{"formula": "K2VCl6", "sg": "#58", "xc": "r2SCAN+U+rVV10", "μ_0M_s [T]": 0.052}
{"formula": "Ac6MnSi2S14", "sg": "#143", "xc": "r2SCAN+rVV10", "μ_0M_s [T]": 0.10}